Computed values

Calculations on Cu4Si (space group I4/m, no. 87) with r2SCAN meta-GGA yield an absorption cross section per particle volume (C_abs/V) for a small sphere immersed in water, 400 to 700 nm of 23 μm²/μm³ and an absorption cross section per particle volume (C_abs/V) for a small sphere immersed in water, 700 to 1350 nm of 2.1 μm²/μm³. With r2SCAN meta-GGA, we obtain for Li2AgPdF6 (space group P1, no. 1) an effective mass of electrons at an angle of 16° to [01−1] of 3.0 mₑ, an effective mass of electrons at an angle of 9° to [111] of 4.5 mₑ and an electron eff. mass (21° off the (100) normal) of 19 mₑ. Calculations on Hf2CAs (space group P63/mmc, no. 194) with LAK yield a density of electronic states g(E) within roughly 0.2 eV on either side of the Fermi level of 0.411 states/eV per atom. With HSE06+SOC, we obtain for ordered Cd0.5Zn0.5GeAs2 (space group I-4, no. 82) a thermopower S (undoped, a direction, 600 K) of -433 μV K⁻¹, a thermopower S (undoped, a direction, 900 K) of -282 μV K⁻¹, a S_c (undoped, 600 K) of -423 μV K⁻¹ and a S_c (undoped, 900 K) of -270 μV K⁻¹. With r2SCAN meta-GGA, we obtain for Fr2ThO3 (space group C2/m, no. 12) a VB1–VB2 splitting of 0.00 eV. With r²SCAN+rVV10 with HSE06 band edges, we obtain for P vacancy in K2Mg2AsP (space group P4mm) a zero-phonon line for electron capture in charge state +2 of 1.77 eV, a reorganisation energy λ for electron capture by a centre of charge +2 of 0.36 eV, an average phonon energy ⟨ħω⟩ for electron trapping at a defect of charge +2 of 28 meV, a lower-bound Huang-Rhys factor for capture of an electron by the defect with charge +2 of 12.8, a classical ΔE_b for nonradiative electron capture at charge +2 of 1.36 eV and an emission maximum assuming radiative electron capture by a center of charge +2 of 1.41 eV. Calculations on TlIn4Br5 (space group Immm) with r²SCAN+rVV10 yield an electron effective mass along c of 0.29 mₑ, an electron effective mass m_e* along the b direction of 0.29 mₑ and an electron mass parallel to the a-axis of 0.30 mₑ. Calculations on ScPdPt2 (space group P4/mmm, no. 123) with r2SCAN meta-GGA yield a V_zz at the Sc nucleus of -0.78 ×10²¹ V/m², an EFG asymmetry parameter η at the Sc site of 0.00, a magnitude of e²qQ/h at the Sc site of 4.17 MHz, a highest NQR transition frequency for Sc of 0.894 MHz, a V_zz at the Pd nucleus of -5.21 ×10²¹ V/m² and an EFG asymmetry parameter η at the Pd site of 0.00. Calculations on HgPb2I4 (space group C2/m, no. 12) with HSE06 hybrid DFT yield a theoretical energy band gap of 2.86 eV. Calculations on CuAu2Ga2 (space group Cmc21, no. 36) with r2SCAN meta-GGA yield an average volume of copper atoms by Bader partitioning of 12.3 Å3, an average volume of gold atoms by Bader partitioning of 20.7 Å3 and an average volume of gallium atoms by Bader partitioning of 13.3 Å3. Calculations on Bi2MgO5 (space group P21/c) with r2SCAN meta-GGA yield a stiffness matrix element C11 of 138 GPa, a stiffness matrix element C12 of 61.2 GPa, a stiffness matrix element C13 of 37.0 GPa, a stiffness matrix element C22 of 204 GPa, a stiffness matrix element C23 of 48.0 GPa and a stiffness matrix element C33 of 99.1 GPa. Calculations on Ag6Si (space group P4/mmm) with r2SCAN meta-GGA yield a stiffness matrix element C11 of 128 GPa, a stiffness matrix element C12 of 68.4 GPa, a stiffness matrix element C13 of 90.5 GPa, a stiffness matrix element C33 of 124 GPa, a stiffness matrix element C44 of 34.5 GPa and a stiffness matrix element C66 of 21.8 GPa. With HSE06+SOC, we obtain for MgHgSe2 (space group Pmn21) an intrinsic carrier concentration n_i at T = 900 K of 8.4e+15 cm⁻³. Calculations on Mg2Pd3Zn (space group Cmmm, no. 65) with r2SCAN meta-GGA yield a per-atom electron population of the occupied Pd(4d) states of 9.6, a DOS-weighted average of E − E_F over occupied Pd 4d states of -3.34 eV, a per-atom electron population of the occupied Zn(3d) states of 10 and a DOS-weighted average of E − E_F over occupied Zn 3d states of -7.42 eV. Calculations on NbMoNi14 (space group P4/mmm, no. 123) with r2SCAN meta-GGA yield a smallest nickel–nickel separation d_min of 2.46 Å, a distance between the nearest molybdenum and nickel atoms of 2.52 Å and a distance between the nearest niobium and nickel atoms of 2.53 Å. With B1WC, we obtain for BiSbAlS4Br (space group Cm) a theoretical energy band gap of 2.32 eV. Calculations on C23H15BrO (space group P21) with r²SCAN+rVV10 yield a formation energy from the elements of -0.01 eV per atom. Calculations on the CaSn(BO3)2 (10-14) surface (space group R-3, no. 148) (outermost layer O, subsurface O and B, from the bulk band edges) with r2SCAN meta-GGA yield a surface IP of 7.44 eV. Calculations on YZr3N4 (space group Cmmm) (spin-orbit: if heavy) with isotropic Eliashberg theory in r²SCAN yield a superconducting critical temperature T_c (isotropic Migdal–Eliashberg, r2SCAN, with any spin–orbit coupling correction) of 7.2 K. With r2SCAN meta-GGA, we obtain for MgIrAs (space group Pnma, no. 62) an unscreened free-carrier plasma energy ħω_p of 3.07 eV, a minimum unscreened ħω_p over polarizations of 2.51 eV, a lowest plasmon frequency of 19.70 eV, an α_s (opaque sample) of 52 %, a VLT (10 nm film) of 34 % and a bandwidth of hyperbolic dispersion of 0.00 eV. With r²SCAN+rVV10 and HSE06, we obtain for Pd(AsF6)2 (space group P-1, no. 2) an ε_inf of 2.26, an ionic dielectric constant ε_ion of 2.11, a refr. index of 1.50, an optical anisotropy Δn of 0.030, a below-gap reflectance of 0.041 and an electronic dipole polarizability of 13.0 Å³ per formula unit. Calculations on chalcopyrite CdGeP2 (space group I-42d) with vdW-DF2 yield a formation energy from the elements of -0.11 eV per atom. As measured, it has a formation enthalpy of -97.2 kJ/mol. Calculations on FeGe2 (space group Fm-3m) with r2SCAN meta-GGA yield a shear elastic modulus of 27 GPa and an E-modulus of 72 GPa. Calculations on aluminum orthoniobate (AlNbO4) (space group P2/c, no. 13) with r2SCAN meta-GGA yield an average partial charge on aluminum by Bader partitioning of 2.60 e, an average partial charge on niobium by Bader partitioning of 2.90 e and an average partial charge on oxygen by Bader partitioning of -1.38 e.